Computed values

According to DFT-LDA, a free-standing 2D crystal of B$_{2}$PN (remark: doubtful: the cell and its end members may not have kept one structure) has a ΔE$_{mix}$ vs. isostructural 2D BN and 2D BP of 408.3 meV atom⁻¹.